Calculated properties

Calculations on Mn3Ti3Se8 (space group R-3m) with r2SCAN meta-GGA yield a distance to the convex hull of 54 meV atom⁻¹, an energy of cohesion of 4.26 eV per atom, a N(EF) of 0.35 per eV per atom, an unrenormalised electronic heat capacity coefficient of 11.5 mJ/(mol K²) and a crystallographic density Dx of 4.93 g/cc. Calculations on SrMg11Cu (space group C2/m) with r2SCAN meta-GGA yield a distance to the convex hull of 30 meV atom⁻¹, an energy of cohesion of 1.92 eV per atom, a N(EF) of 0.48 per eV per atom, an unrenormalised electronic heat capacity coefficient of 14.7 mJ/(mol K²) and a crystallographic density Dx of 2.29 g/cc. Calculations on Ti9Zn2Ga (space group P4/mmm) with r2SCAN meta-GGA yield a distance to the convex hull of 14 meV atom⁻¹, an energy of cohesion of 4.19 eV per atom, a N(EF) of 0.86 per eV per atom, an unrenormalised electronic heat capacity coefficient of 24.4 mJ/(mol K²) and a crystallographic density Dx of 5.41 g/cc. With r2SCAN meta-GGA, we obtain for VNiRhGa (space group I-4m2) a distance to the convex hull of 4 meV atom⁻¹, an energy of cohesion of 4.87 eV per atom, a N(EF) of 0.36 per eV per atom, an unrenormalised electronic heat capacity coefficient of 3.44 mJ/(mol K²) and a crystallographic density Dx of 9.19 g/cc. With r2SCAN meta-GGA, we obtain for Hf2GaSi (space group P21/m) a distance to the convex hull of 0.0 meV atom⁻¹, an energy of cohesion of 5.81 eV per atom, a N(EF) of 0.38 per eV per atom, an unrenormalised electronic heat capacity coefficient of 3.56 mJ/(mol K²), a crystallographic density Dx of 10.68 g/cc and a ΔHf (incl. SOC) of -0.757 eV per atom. With r2SCAN meta-GGA, we obtain for Hf4RhIr2 (space group R-3m) a distance to the convex hull of 52 meV atom⁻¹, an energy of cohesion of 7.33 eV per atom, a N(EF) of 0.61 per eV per atom, an unrenormalised electronic heat capacity coefficient of 10.08 mJ/(mol K²), a crystallographic density Dx of 14.91 g/cc and a ΔHf (incl. SOC) of -0.896 eV per atom. Calculations on CaAg3Zn8 (space group P3m1) with r2SCAN meta-GGA yield a distance to the convex hull of 72 meV atom⁻¹, an energy of cohesion of 1.98 eV per atom, a N(EF) of 0.24 per eV per atom, an unrenormalised electronic heat capacity coefficient of 6.8 mJ/(mol K²) and a crystallographic density Dx of 7.63 g/cc. Calculations on Ca2Au3 (space group Immm) with r2SCAN meta-GGA yield a distance to the convex hull of 12 meV atom⁻¹, an energy of cohesion of 3.69 eV per atom, a N(EF) of 0.38 per eV per atom, an unrenormalised electronic heat capacity coefficient of 4.45 mJ/(mol K²), a crystallographic density Dx of 9.65 g/cc and a ΔHf (incl. SOC) of -0.804 eV per atom. Calculations on BaCa4Au4 (space group P4_2/n) with r2SCAN meta-GGA yield a distance to the convex hull of 96 meV atom⁻¹, an energy of cohesion of 3.37 eV per atom, a N(EF) of 0.73 per eV per atom, an unrenormalised electronic heat capacity coefficient of 15.48 mJ/(mol K²), a crystallographic density Dx of 6.34 g/cc and a ΔHf (incl. SOC) of -0.699 eV per atom. Calculations on La6SbAs5 (space group C2/m) with r2SCAN+rVV10 yield a distance to the convex hull of 14 meV atom⁻¹, an energy of cohesion of 5.39 eV per atom, a N(EF) of 0.03 per eV per atom, an unrenormalised electronic heat capacity coefficient of 0.8 mJ/(mol K²), a crystallographic density Dx of 6.07 g/cc and a ΔHf (incl. SOC) of -1.771 eV per atom. With r2SCAN+U, we obtain for Ac2CuNiO6 (space group Fm-3m) a distance to the convex hull of 24 meV atom⁻¹, a N(EF) of 0.19 per eV per atom, an unrenormalised electronic heat capacity coefficient of 4.4 mJ/(mol K²), a crystallographic density Dx of 9.35 g/cc and a ΔHf (incl. SOC) of -2.394 eV per atom. Calculations on ScZr4Ru5 (space group P4/mmm) with r2SCAN meta-GGA yield a distance to the convex hull of 9 meV atom⁻¹, an energy of cohesion of 6.55 eV per atom, a N(EF) of 0.26 per eV per atom, an unrenormalised electronic heat capacity coefficient of 6.1 mJ/(mol K²) and a crystallographic density Dx of 8.86 g/cc.